DFT results

* Be1 Se2 Zn1 (space group I-42d, #122), antisite Zn on the Se sublattice (Zn_Se): r2SCAN with HSE06 band edges transition level above valence band (-1/-2) 3.19 eV, transition level below conduction band (-1/-2) 0.42 eV
* rock-salt LaP (space group Fm-3m, #225), P vacancy (V_P): HSE06 (remark: further charges may be stable) transition level above valence band (+3/+2) 0.13 eV, transition level below conduction band (+3/+2) 0.00 eV, transition level above valence band (+2/+1) 0.13 eV, transition level below conduction band (+2/+1) 0.00 eV, transition level above valence band (+1/0) 0.13 eV, transition level below conduction band (+1/0) 0.00 eV
* ScIn(BO3)2 (space group R-3), Sc vacancy: DD-RSH-CAM transition level above valence band (-2/-3) 3.45 eV, transition level below conduction band (-2/-3) 4.20 eV
* ScGa7N8 (space group Cm), N vacancy, site 2a at 0.76 0 0.65: r2SCAN with HSE06 band edges (remark: further charges may be stable) transition level above valence band (0/-1) 3.33 eV, transition level below conduction band (0/-1) 0.06 eV
* smithsonite (ZnCO3), O vacancy (V_O): HSE06 transition level above valence band (-1/-2) 5.55 eV, transition level below conduction band (-1/-2) 0.28 eV
* Mg3 N4 Sr1 Ti1 (space group I41/a, #88), Mg-site Al (Al_Mg), site 16f at 0.02 0.41 0.06: DD-RSH-CAM transition level above valence band (+1/0) 3.63 eV, transition level below conduction band (+1/0) 0.44 eV, transition level above valence band (0/-1) 3.84 eV, transition level below conduction band (0/-1) 0.23 eV
* glassy Hf0.3333O0.6667, Hf-site Tl (Tl_Hf), mean over sites: HSE06 (remark: this method failed its lab check; a learned potential made the glass; the carrier often lies away from the defect) transition level above valence band (0/-1) 1.10 eV, transition level below conduction band (0/-1) 4.51 eV
* B-Ta2O5 (space group C2/c, #15), Ta-site Mo (Mo_Ta): HSE06 transition level above valence band (+1/0) 2.84 eV, transition level below conduction band (+1/0) 1.86 eV, transition level above valence band (0/-1) 3.43 eV, transition level below conduction band (0/-1) 1.27 eV, transition level above valence band (-1/-2) 3.61 eV, transition level below conduction band (-1/-2) 1.09 eV
* y-Y2Si2O7, O-site C (C_O), site 2e at 0.99 0.25 0.34: HSE06 (remark: further charges may be stable) transition level above valence band (+4/+2) 2.78 eV, transition level below conduction band (+4/+2) 4.29 eV, transition level above valence band (+2/0) 2.96 eV, transition level below conduction band (+2/0) 4.11 eV, transition level above valence band (0/-1) 3.53 eV, transition level below conduction band (0/-1) 3.54 eV
* Mg2 O4 Si1 (space group Cmc21, #36), Mg-site Li (Li_Mg), site 4a at 0 0.36 0.17: DD-RSH-CAM (remark: further charges may be stable) transition level above valence band (0/-1) 2.14 eV, transition level below conduction band (0/-1) 6.56 eV
* Ag2 Ga1 S4 Y1 (space group P1, #1), H interstitial (H_i): r2SCAN with HSE06 band edges transition level above valence band (+1/-1) 1.27 eV, transition level below conduction band (+1/-1) 0.48 eV
* Al1 F6 Ga1 (space group R-3, #148), Al-site Mg (Mg_Al): r2SCAN with HSE06 band edges (remark: further charges may be stable) transition level above valence band (0/-1) 3.08 eV, transition level below conduction band (0/-1) 5.84 eV